AlZnAu2Mg (space group P3m1)
functional: r²SCAN-L
unit cell volume (Z = 1): 91.06 Å³

TaGe2Sb (space group R3m)
functional: r2SCAN
unit cell volume (hexagonal axes, Z = 3): 249.2 Å³

PdFeSbO5 (space group Imma)
functional: r²SCAN+U+rVV10
unit cell volume: 430.7 Å³
number of formula units Z: 4
volume per atom: 13.46 Å³

PbBPO5 (space group P3_121)
functional: HSE06
unit cell volume: 287.3 Å³
number of atoms in the cell: 24